compound & symmetry & theory & result \\
\hline
B2 Ba2 Cd1 O6 & R$\bar{3}$m & r2SCAN & conventional cell volume (hexagonal axes, Z = 3) 449.7 Å³ \\
NbPbAs & P4/nmm & r2SCAN & conventional cell volume 128.3 Å³; number of formula units Z 2 \\
NbCl5 & P21/c & optB88-vdW & conventional cell volume 651.2 Å³; number of formula units Z 4 \\
Ti15Ga2Sn3 & R3m & PBE & conventional cell volume (hexagonal axes, Z = 3) 1044 Å³; volume per atom 17.40 Å³ \\
Fe3 Ga1 Si2 & P$\bar{3}$m1 & r2SCAN & conventional cell volume (6 atoms) 63.48 Å³; volume per atom 10.58 Å³ \\
Al1 Ca2 Si3 Zn4 & C222 & HSE06 & conventional cell volume (Z = 2) 368.9 Å³; volume per atom 18.45 Å³ \\
YLi4Ag & F-43m & PET-OMat-S (machine-learned potential) & conventional cell volume (Z = 4) 447.6 Å³ \\
Lu1 O4 Ta1 & P2/c & r2SCAN & conventional cell volume 142.7 Å³; number of formula units Z 2 \\
VFeCoPt & Pmmm & r2SCAN & conventional cell volume 51.32 Å³; number of atoms in the cell 4 \\
Mn3 Mo1 Pd12 & P4/mmm & PBEsol & conventional cell volume 230.8 Å³; number of formula units Z 1; volume per atom 14.43 Å³ \\
Ni2Al3 & I4/mmm & HISS & conventional cell volume (Z = 2) 123.6 Å³; volume per atom 12.36 Å³ \\
B2 Ta2 V1 & P4/mbm & HISS+SOC & conventional cell volume (10 atoms) 114.7 Å³ \\
Ag3 La4 & I4/mmm & r2SCAN & conventional cell volume (14 atoms) 415.2 Å³ \\
O1 Ru1 Zr3 & Cmcm & r2SCAN & conventional cell volume 335.8 Å³; number of formula units Z 4; volume per atom 16.79 Å³ \\
Li1 N2 Ta1 & R$\bar{3}$m & PBE & conventional cell volume (hexagonal axes) 151.2 Å³; number of formula units Z 3; volume per atom 12.60 Å³ \\
Al1 N2 Sc1 & Cm & r2SCAN & conventional cell volume (24 atoms) 237.2 Å³ \\